r²SCAN with HSE06 band edges predicts that a chlorine dopant on an oxygen site (ClO) in monoclinic TaLaO₄ (4e site, x = 0.45, y = 0.08, z = 0.79, in the growth limit that most favours the defect) (remark: further charges may be stable) has a ΔEf(q = +1) with the Fermi energy at the VBM of -2.16 eV.
r²SCAN with HSE06 band edges predicts that interstitial H in Sr4RhTaO8 in Cmmm (in the growth that favours it most) (remark: further charges may be stable) has a ΔEf(q = +1) with the Fermi energy at the VBM of -0.43 eV, a ΔEf(q = 0) with the Fermi energy at the VBM of 2.02 eV and a ΔEf(q = -1) with the Fermi energy at the VBM of 4.43 eV.
r²SCAN+rVV10 with HSE06 band edges predicts that interstitial Mg in Mg3ZnSe4 in P-43m (in the growth that favours it most) has a ΔEf(q = +2) with the Fermi energy at the VBM of -1.95 eV and a ΔEf(q = 0) with the Fermi energy at the VBM of 3.68 eV.
r²SCAN with HSE06 band edges predicts that a missing oxygen atom (VO) in tetragonal ZrSrO₃ in I4/mcm (under growth conditions most conducive to the defect, on the 4a site at (0, 0, 0.25)) (remark: further charges may be stable; The perfect crystal gains by a distortion that a defect or a carrier set off in another calculation, so it is probably unstable at 0 K, and these numbers are for the undistorted form) has a ΔEf(q = +2) with the Fermi energy at the VBM of -6.95 eV, a ΔEf(q = +1) with the Fermi energy at the VBM of -3.27 eV and a ΔEf(q = 0) with the Fermi energy at the VBM of 1.04 eV.
r²SCAN with HSE06 band edges predicts that a missing oxygen atom (VO) in Pb₂NbO₈Se₂Cl in P2₁ (under growth conditions most conducive to the defect, on the 2a site at (0.33, 0.51, 0.76)) (remark: further charges may be stable) has a ΔEf(q = +2) with the Fermi energy at the VBM of -2.29 eV, a ΔEf(q = +1) with the Fermi energy at the VBM of -0.13 eV and a ΔEf(q = 0) with the Fermi energy at the VBM of 2.02 eV.
r²SCAN+rVV10 with HSE06 band edges gives antisite gallium on the indium sublattice (GaIn) in GaInAg₂Se₄ in I4̄ (at the defect's most favorable μ limit) a ΔEf(q = 0) with the Fermi energy at the VBM of 0.05 eV.
r²SCAN with HSE06 band edges gives Mg vacancy in MgZn2O3 in Imm2 (in the growth that favours it most) (remark: further charges may be stable) a ΔEf(q = +2) with the Fermi energy at the VBM of 3.52 eV, a ΔEf(q = -1) with the Fermi energy at the VBM of 5.34 eV and a ΔEf(q = -2) with the Fermi energy at the VBM of 7.50 eV.
r²SCAN with HSE06 band edges predicts that interstitial Hf in beta-HfMo2O8 in C2/c (in the growth that favours it most) has a ΔEf(q = -2) with the Fermi energy at the VBM of 11.65 eV.
r²SCAN+rVV10 with HSE06 band edges predicts that an interstitial hydrogen atom (Hᵢ) in AgLaBaSe₂S in Cmcm (at the defect's most favorable μ limit) has a ΔEf(q = +1) with the Fermi energy at the VBM of 0.54 eV, a ΔEf(q = 0) with the Fermi energy at the VBM of 2.25 eV and a ΔEf(q = -1) with the Fermi energy at the VBM of 3.51 eV.
r²SCAN with HSE06 band edges predicts that a missing fluorine atom (VF) in ZrPO₄F in C2/c (at the defect's most favorable μ limit) (remark: further charges may be stable) has a ΔEf(q = +1) with the Fermi energy at the VBM of -1.45 eV, a ΔEf(q = 0) with the Fermi energy at the VBM of 2.94 eV, a ΔEf(q = -1) with the Fermi energy at the VBM of 7.90 eV and a ΔEf(q = -2) with the Fermi energy at the VBM of 14.13 eV.
r²SCAN+rVV10 with HSE06 band edges gives a lithium dopant on a magnesium site (LiMg) in alpha-Mg₃Sb₂ (under growth conditions most conducive to the defect, on the 1a site at (0, 0, 0)) a ΔEf(q = 0) with the Fermi energy at the VBM of 0.36 eV and a ΔEf(q = -1) with the Fermi energy at the VBM of 0.37 eV.
r²SCAN with HSE06 band edges predicts that a missing lanthanum atom (VLa) in TaLaBa₂O₆ in P2₁/c (at the defect's most favorable μ limit) (remark: further charges may be stable) has a ΔEf(q = +3) with the Fermi energy at the VBM of 0.24 eV, a ΔEf(q = +2) with the Fermi energy at the VBM of 1.34 eV, a ΔEf(q = +1) with the Fermi energy at the VBM of 2.70 eV, a ΔEf(q = 0) with the Fermi energy at the VBM of 3.97 eV, a ΔEf(q = -1) with the Fermi energy at the VBM of 5.85 eV and a ΔEf(q = -3) with the Fermi energy at the VBM of 7.80 eV.
r²SCAN with HSE06 band edges predicts that a lithium dopant on a strontium site (LiSr) in SrBa₂SeO₆ in Fm3̄m (at the defect's most favorable μ limit) has a ΔEf(q = +1) with the Fermi energy at the VBM of 1.13 eV, a ΔEf(q = 0) with the Fermi energy at the VBM of 1.14 eV and a ΔEf(q = -1) with the Fermi energy at the VBM of 2.04 eV.
r²SCAN with HSE06 band edges gives a missing sulfur atom (VS) in Ag₂TeS₃ in Cc (under growth conditions most conducive to the defect, on the 4a site at (0.26, 0.46, 0.68)) (remark: further charges may be stable) a ΔEf(q = +2) with the Fermi energy at the VBM of -0.26 eV, a ΔEf(q = +1) with the Fermi energy at the VBM of 0.39 eV and a ΔEf(q = 0) with the Fermi energy at the VBM of 0.72 eV.
r²SCAN with HSE06 band edges gives Te vacancy in BaSrAg2Te2F2 in P4mm (site 1a at 0 0 0.81, in the growth that favours it most) (remark: further charges may be stable) a ΔEf(q = -4) with the Fermi energy at the VBM of 11.58 eV.
r²SCAN with HSE06 band edges gives Mg on Al's site in CaAl2O4 in P21/m (site 2e at 0.35 0.25 0.87, in the growth that favours it most) (remark: further charges may be stable) a ΔEf(q = 0) with the Fermi energy at the VBM of 1.48 eV and a ΔEf(q = -1) with the Fermi energy at the VBM of 2.98 eV.